DFT results

GdNb2O6 [No. 2], 155Gd Mössbauer spectrum
functional: DFT-r2SCAN
isomer shift against a source in SmPd3 (Gd): 0.58 mm/s
quadrupole coupling (Gd): 7.31 mm/s
field gradient Vzz (Gd): 16.6 ×10²¹ V/m²
field gradient's asymmetry (Gd): 0.76

TlGdP4O12 [No. 15], 155Gd Mössbauer spectrum
functional: DFT-r2SCAN
isomer shift against a source in SmPd3 (Gd): 0.61 mm/s
quadrupole coupling (Gd): -1.59 mm/s
field gradient Vzz (Gd): -3.61 ×10²¹ V/m²
field gradient's asymmetry (Gd): 0.50